First-principles data

[r²SCAN] tetragonal Mn1 Nb1 Ru1 Ti1 (P4mm, No. 99): shear modulus = 107 GPa, Young's modulus = 278 GPa, Poisson ratio = 0.30, density = 8.58 g/cm³, hydrostatic bulk modulus = 227 GPa, universal anisotropy index = 0.60
[r²SCAN+rVV10] rhombohedral La3 Pt2 (R-3, No. 148): net moment = 0.00 μB/atom